Calculated properties

1. rock-salt CoO: harmonic phonons (r2SCAN+U, with PBE+U's Born charges) mean phonon frequency by r2SCAN+U 296 cm⁻¹, top of the phonon spectrum by r2SCAN+U 553 cm⁻¹, zero-point energy by r2SCAN+U 55.0 meV per atom, harmonic heat capacity at 298 K by r2SCAN+U 41.6 J/(mol K); vs measured: heat capacity = 55.23 J/(mol K) (298 K)
2. γ-LiFeO2: harmonic phonons (r2SCAN+U, with PBE+U's Born charges) mean phonon frequency by r2SCAN+U 362 cm⁻¹, top of the phonon spectrum by r2SCAN+U 649 cm⁻¹, zero-point energy by r2SCAN+U 67.3 meV per atom, harmonic heat capacity at 298 K by r2SCAN+U 76.4 J/(mol K); vs measured: LiFeO2 (phase not stated): heat capacity = 82.8 J/(mol K) (298 K)
3. rhombohedral Li2CuCoO4 (space group R-3m): harmonic phonons (r2SCAN+U, with PBEsol+U's Born charges) mean phonon frequency by r2SCAN+U 398 cm⁻¹, top of the phonon spectrum by r2SCAN+U 671 cm⁻¹, zero-point energy by r2SCAN+U 74.1 meV per atom, harmonic heat capacity at 298 K by r2SCAN+U 146.4 J/(mol K)
4. trigonal Na5Cr(PO4)2F2 (space group P-3): harmonic phonons (r2SCAN+U, with PBEsol+U's Born charges) mean phonon frequency by r2SCAN+U 397 cm⁻¹, top of the phonon spectrum by r2SCAN+U 1163 cm⁻¹, zero-point energy by r2SCAN+U 73.8 meV per atom, harmonic heat capacity at 298 K by r2SCAN+U 331 J/(mol K)
5. rhombohedral CuCrF6 (space group R-3): harmonic phonons (r2SCAN+U, with PBE+U's Born charges) mean phonon frequency by r2SCAN+U 315 cm⁻¹, top of the phonon spectrum by r2SCAN+U 555 cm⁻¹, zero-point energy by r2SCAN+U 58.7 meV per atom, harmonic heat capacity at 298 K by r2SCAN+U 161.6 J/(mol K)